According to r2SCAN+rVV10, AmAt₃ (R3̄) has an E_above_hull of 25 meV per atom, an electronic density of states at the Fermi level N(EF) of 0.72 per eV per atom, a γ_bare of 6.80 mJ/(mol K²), a theoretical density of 7.81 g/cm^3 and an E_form (SOC) of -1.003 eV/atom.
At the r2SCAN meta-GGA level, Sc₄Pt₅Ag (P4/mmm) shows an E_above_hull of 33 meV per atom, an E_coh of 5.86 eV/atom, an electronic density of states at the Fermi level N(EF) of 0.35 per eV per atom, a γ_bare of 8.2 mJ/(mol K²), a theoretical density of 12.14 g/cm^3 and an E_form (SOC) of -1.094 eV/atom.
At the r2SCAN+rVV10 level, Tl2PaBr6 (P21/c) shows a phonon contribution to the entropy (T = 50 K) of 137.7 J/(mol K), a phonon contribution to the entropy (T = 100 K) of 258.3 J/(mol K), a phonon contribution to the entropy (T = 200 K) of 402.3 J/(mol K), a phonon contribution to the entropy (T = 298 K) of 489.6 J/(mol K), a phonon contribution to the entropy (T = 600 K) of 644.4 J/(mol K) and a phonon contribution to the entropy (T = 1000 K) of 758.7 J/(mol K).
According to r2SCAN meta-GGA, PtGa with Al on 2 of 12 Ga sites has a volumetric change from elements to compound of -12.7 %, a ΔfH of -0.748 eV/atom and an energy above competing phases of 0.00024 eV/atom.
According to r2SCAN meta-GGA, LaAu₃Sn (Cmcm) has an E_above_hull of 71 meV per atom, an E_coh of 4.09 eV/atom, an electronic density of states at the Fermi level N(EF) of 0.44 per eV per atom, a γ_bare of 5.15 mJ/(mol K²), a theoretical density of 12.02 g/cm^3 and an E_form (SOC) of -0.611 eV/atom.
At the PBEsol+DMFT at 600 K with a fixed double counting level, V₃CrFe₂ (P4/mmm) (double counting: fixed, bands: pbesol, kelvin: 600) shows a relative DMFT spectral weight of the magnetic ions at the poorer gap edge (taken as 0 for no gap or a gap set by a wide band) of 0.00 % and an electronic heat capacity coefficient by DMFT of 34.2 mJ/(mol K²).
According to PBEsol+DMFT, La₂CoIn (Cmcm) has a Sommerfeld constant of 8.096 mJ/(mol K²).
At the r2SCAN meta-GGA level, KGaP₄O₁₂ (C2/m) shows a phonon contribution to the entropy (T = 50 K) of 25 J/(mol K), a phonon contribution to the entropy (T = 100 K) of 83 J/(mol K), a phonon contribution to the entropy (T = 200 K) of 200 J/(mol K), a phonon contribution to the entropy (T = 298 K) of 301 J/(mol K), a phonon contribution to the entropy (T = 600 K) of 535 J/(mol K) and a phonon contribution to the entropy (T = 1000 K) of 740 J/(mol K).
According to r2SCAN meta-GGA, LiNbO3-type magnesium titanium trioxide (MgTiO3) (R3c) has a phonon contribution to the entropy (T = 50 K) of 1.5 J/(mol K), a phonon contribution to the entropy (T = 100 K) of 10.0 J/(mol K), a phonon contribution to the entropy (T = 200 K) of 42.0 J/(mol K), a phonon contribution to the entropy (T = 298 K) of 74.0 J/(mol K), a phonon contribution to the entropy (T = 600 K) of 147.0 J/(mol K) and a phonon contribution to the entropy (T = 1000 K) of 207.0 J/(mol K). As measured, MgTiO3 (geikelite, R-3) has a standard entropy of 74.6 J/(mol K) (298.15 K).
At the r2SCAN meta-GGA level, ε-NiIn (P6/mmm) shows an E_above_hull of 0.0 meV per atom, an E_coh of 3.75 eV/atom, an electronic density of states at the Fermi level N(EF) of 0.42 per eV per atom, a γ_bare of 1.98 mJ/(mol K²) and a theoretical density of 8.46 g/cm^3.
According to r2SCAN meta-GGA, MgAg₇Zn₄ (P1̄) has an E_above_hull of 21 meV per atom, an E_coh of 2.36 eV/atom, an electronic density of states at the Fermi level N(EF) of 0.24 per eV per atom, a γ_bare of 6.8 mJ/(mol K²) and a theoretical density of 8.86 g/cm^3.
According to PBEsol+DMFT, RuB (ruthenium monoboride) (P6̄m2) has a Sommerfeld constant of 1.374 mJ/(mol K²).
According to r2SCAN meta-GGA, YOF (yttrium oxide fluoride) (Pbca) has a Cv (T = 50 K) of 7.5 J/(mol K), a Cv (T = 100 K) of 26.1 J/(mol K), a Cv (T = 200 K) of 51.0 J/(mol K), a Cv (T = 298 K) of 61.8 J/(mol K), a Cv (T = 600 K) of 71.1 J/(mol K) and a Cv (T = 1000 K) of 73.5 J/(mol K).
At the PBEsol+DMFT level, Rh₂ZnSi (P4/mmm) shows a Sommerfeld constant of 3.408 mJ/(mol K²).
At the PBEsol+DMFT level, WRu₂Ga (P4/mmm) shows a Sommerfeld constant of 6.096 mJ/(mol K²).
According to r2SCAN meta-GGA, Mn₄Fe₂Sb₃ (P4̄m2) has an E_above_hull of 59 meV per atom, an E_coh of 3.42 eV/atom, an electronic density of states at the Fermi level N(EF) of 0.27 per eV per atom, a γ_bare of 5.76 mJ/(mol K²), a theoretical density of 7.20 g/cm^3 and an E_form (SOC) of -0.099 eV/atom.
At the r2SCAN meta-GGA level, ZrNb2 (P63/mmc) shows an E_above_hull of 26 meV per atom, an E_coh of 6.16 eV/atom, an electronic density of states at the Fermi level N(EF) of 1.36 per eV per atom, a γ_bare of 9.63 mJ/(mol K²) and a theoretical density of 7.65 g/cm^3.
At the r2SCAN meta-GGA level, Zr₂NiAs₂ (P6₃/mmc) shows an E_above_hull of 0.0 meV per atom, an E_coh of 5.50 eV/atom, an electronic density of states at the Fermi level N(EF) of 0.16 per eV per atom, a γ_bare of 1.90 mJ/(mol K²) and a theoretical density of 7.41 g/cm^3.
According to r2SCAN meta-GGA, CaCo₂Sn₂ (C2/m) has an E_above_hull of 219 meV per atom, an E_coh of 3.72 eV/atom, an electronic density of states at the Fermi level N(EF) of 0.49 per eV per atom, a γ_bare of 5.75 mJ/(mol K²), a theoretical density of 6.41 g/cm^3 and an E_form (SOC) of -0.110 eV/atom.
According to r2SCAN meta-GGA, Fe₇Co (R3̄m) has an E_above_hull of 7 meV per atom, an E_coh of 4.73 eV/atom, an electronic density of states at the Fermi level N(EF) of 0.60 per eV per atom, a γ_bare of 11.28 mJ/(mol K²) and a theoretical density of 8.06 g/cm^3.
At the r2SCAN meta-GGA level, Ra2EuUO6 (P21/c) shows an E_coh of 6.10 eV/atom, an electronic density of states at the Fermi level N(EF) of 1.08 per eV per atom, a γ_bare of 25.5 mJ/(mol K²), a theoretical density of 8.86 g/cm^3 and an E_form (SOC) of -3.359 eV/atom.
According to r2SCAN meta-GGA, Pd₅Pt (P6̄m2) has an E_above_hull of 44 meV per atom, an E_coh of 4.34 eV/atom, an electronic density of states at the Fermi level N(EF) of 1.43 per eV per atom, a γ_bare of 20.22 mJ/(mol K²), a theoretical density of 13.34 g/cm^3 and an E_form (SOC) of 0.023 eV/atom.
According to r2SCAN meta-GGA, Sc₄Pt₂AuZn (R3̄m) has an E_above_hull of 12 meV per atom, an E_coh of 5.03 eV/atom, an electronic density of states at the Fermi level N(EF) of 0.57 per eV per atom, a γ_bare of 10.80 mJ/(mol K²), a theoretical density of 9.44 g/cm^3 and an E_form (SOC) of -0.984 eV/atom.
According to PBEsol+DMFT, the Zr₂VMnGe₂ (001) surface (P4̄m2) (thickness t = 21.2 Å) has a Sommerfeld constant of 34.452 mJ/(mol K²).
According to r2SCAN+rVV10, NiFeTe (P3̄m1) has an E_above_hull of 28 meV per atom, an E_coh of 4.25 eV/atom, an electronic density of states at the Fermi level N(EF) of 0.53 per eV per atom, a γ_bare of 3.72 mJ/(mol K²), a theoretical density of 7.54 g/cm^3 and an E_form (SOC) of -0.128 eV/atom.
According to r2SCAN meta-GGA, amorphous Fe₅₈B₃₅W₇ (remark: a learned potential made the glass) has a vibrational entropy (300 K) of 2.71 k_B per atom and a zero-point energy per atom of 57.1 meV per atom.
At the PBEsol+DMFT level, the (111) surface of Ti6Ga2O (Fm-3m) (4.6 Å film) shows a Sommerfeld constant of 53.073 mJ/(mol K²).
According to r2SCAN meta-GGA, Ca₂LaAgF₈ (I4/mmm) has a phonon contribution to the entropy (T = 50 K) of 24 J/(mol K), a phonon contribution to the entropy (T = 100 K) of 90 J/(mol K), a phonon contribution to the entropy (T = 200 K) of 224 J/(mol K), a phonon contribution to the entropy (T = 298 K) of 325 J/(mol K), a phonon contribution to the entropy (T = 600 K) of 523 J/(mol K) and a phonon contribution to the entropy (T = 1000 K) of 673 J/(mol K).
According to r2SCAN meta-GGA, AgCoS₂ (P6₃/mmc) has a Cv (T = 50 K) of 22.0 J/(mol K), a Cv (T = 100 K) of 43.6 J/(mol K), a Cv (T = 200 K) of 74.8 J/(mol K), a Cv (T = 298 K) of 86.8 J/(mol K), a Cv (T = 600 K) of 96.4 J/(mol K) and a Cv (T = 1000 K) of 98.4 J/(mol K).
According to PBEsol+DMFT, SrCo2Al3 (P6/mmm) has a Sommerfeld constant of 15.732 mJ/(mol K²).
At the r2SCAN meta-GGA level, alpha-AgSbS2 (C2/c) shows a phonon contribution to the entropy (T = 50 K) of 32.8 J/(mol K), a phonon contribution to the entropy (T = 100 K) of 68.8 J/(mol K), a phonon contribution to the entropy (T = 200 K) of 122.0 J/(mol K), a phonon contribution to the entropy (T = 298 K) of 158.4 J/(mol K), a phonon contribution to the entropy (T = 600 K) of 225.6 J/(mol K) and a phonon contribution to the entropy (T = 1000 K) of 276.0 J/(mol K). Experimentally, AgSbS2 (phase not stated) has a standard entropy of 175.1 J/(mol K) (298 K, EMF).
At the r2SCAN meta-GGA level, ScGa₆ (P4/nbm) shows an E_above_hull of 49 meV per atom, an E_coh of 3.25 eV/atom, an electronic density of states at the Fermi level N(EF) of 0.18 per eV per atom, a γ_bare of 3.01 mJ/(mol K²) and a theoretical density of 6.12 g/cm^3.